Calculated properties

When Pt₂SnPdSe₈ (P-1) is calculated with rVV10, the unit cell volume is 273.4 Å³ and the number of formula units Z is 1.
We ran DFT (PBEsol) on LuNiPb (P6₃mc) and found that its unit cell volume (6 atoms) is 119.2 Å³.
We ran DFT (PBEsol) on FeCoPt6Ni6 (Cm) and found that its unit cell volume (Z = 2) is 358.5 Å³.
When face-centered cubic Au is calculated with SevenNet-l3i5 (machine-learned potential), the unit-cell volume (4 atoms) is 72.52 Å³.
We ran DFT (PBEsol) on Ba₂HgBi₂ (Ibam) and found that its unit-cell volume is 776.5 Å³ and its number of atoms in the cell is 20.
We ran r2SCAN+rVV10 on PbBiSbSe4 (R3m) and found that its unit-cell volume (hexagonal axes) is 597.2 Å³ and its number of atoms in the cell is 21.
When MgTaOs₂ (P4/mmm) is calculated with PBEsol+SOC, the unit cell volume (4 atoms) is 61.14 Å³.
When Co₂Ni₂CuPd₃ (Pmm2) is calculated with EAM (force field), the unit cell volume is 101.9 Å³ and the number of formula units Z is 1.
When NbWFe2Co8 (P-4m2) is calculated with r2SCAN meta-GGA (remark: doubtful), the cell volume V (24 atoms) is 286.2 Å³ and the volume per atom is 11.92 Å³.
We ran DFT (PBEsol) on Y₃In₅ (Cmmm) and found that its unit-cell volume is 395.7 Å³ and its number of atoms in the cell is 16.
We ran CAM-B3LYP on AgCuZnSiTe₄ (I-4) and found that its conventional cell volume (Z = 2) is 461.5 Å³.
When CaTaIr (P4/nmm) is calculated with DFT (PBEsol), the unit cell volume (6 atoms) is 137.5 Å³.
We ran PBE+D3(BJ) on ordered TiSe₀.₅STe₀.₅ (P3m1) and found that its unit-cell volume (6 atoms) is 125.0 Å³.
When MnFe₂Ni₅ (Cmmm) is calculated with MEAM (force field), the volume of the unit cell (Z = 2) is 182.6 Å³ and the volume per atom is 11.41 Å³.
When CaSrTi₂O₆ (Amm2) is calculated with SevenNet-l3i5 (machine-learned potential), the unit cell volume is 243.6 Å³, the number of formula units Z is 2 and the volume per atom is 12.18 Å³.
We ran r2SCAN meta-GGA on Co₄Al (I4/m) and found that its unit cell volume is 113.5 Å³, its number of atoms in the cell is 10 and its volume per atom is 11.35 Å³.
We ran r2SCAN meta-GGA on Gd₂CuPtAl₈Ge₄ (C2/m) and found that its cell volume is 616.5 Å³ and its number of atoms in the cell is 32.
When HgZnCr₂O₈ (C2/m) is calculated with r2SCAN+rVV10, the unit cell volume is 314.2 Å³ and the number of formula units Z is 2.
When ZnCrF7 (Imma) is calculated with r2SCAN+U, the cell volume V is 495.7 Å³ and the number of formula units Z is 4.
When ordered MgSi₀.₅Ge₀.₅As₂ (I-4) is calculated with PET-OMat-S (machine-learned potential), the unit cell volume (16 atoms) is 397.6 Å³.
When V4Ni5Sb5 (I-4) is calculated with r2SCAN meta-GGA, the cell volume is 494.8 Å³, the number of atoms in the cell is 28 and the volume per atom is 17.67 Å³.
When ordered Ta₂W₉As₀.₅P₀.₅ (P4mm) is calculated with DFT (PBEsol), the cell volume V (24 atoms) is 378.7 Å³.
When La₅Rh₃In₂ (I2₁3) is calculated with r2SCAN meta-GGA, the conventional cell volume (Z = 4) is 1064 Å³ and the volume per atom is 26.61 Å³.
We ran r2SCAN+rVV10 on SnSi2P3 (P1) and found that its unit cell volume (Z = 2) is 270.5 Å³.
When Cs₂TlCl₅ (I4mm) is calculated with TM, the cell volume V is 562.7 Å³ and the number of atoms in the cell is 16.
When Na₂F (P-3m1) is calculated with PET-MAD-S 1.6 (machine-learned potential), the volume of the conventional unit cell (3 atoms) is 59.42 Å³.
We ran DFT (PBE) on B2 CsCl and found that its unit cell volume (2 atoms) is 69.92 Å³ and its volume per atom is 34.96 Å³.
We ran r2SCAN meta-GGA on OsGe₂ (C2/m) and found that its cell volume V is 188.6 Å³ and its number of atoms in the cell is 12.
We ran r2SCAN meta-GGA on ZrTiAs (I4/mmm) and found that its cell volume is 212.4 Å³ and its number of atoms in the cell is 12.
We ran PET-OMat-S (machine-learned potential) on PuOs2Sn2 (I4/mmm) and found that its conventional cell volume (10 atoms) is 218.9 Å³ and its volume per atom is 21.89 Å³.
We ran r2SCAN meta-GGA on Sc₂Pt₂Ga₃Sn (Cm) and found that its volume of the conventional unit cell is 284.6 Å³ and its number of formula units Z is 2.
When Co4Ti4Ge7 (I4/mmm) is calculated with DFT (PBE), the cell volume (60 atoms) is 844.8 Å³.